Task: estimate the r2SCAN+rVV10 result for BaAgTeF [P4/mmm, tetragonal].
Answer: unit cell volume 399.8 Å³ and number of atoms in the cell 16

Task: estimate the r2SCAN result for diamond cubic tin.
Answer: unit cell volume (8 atoms) 283.4 Å³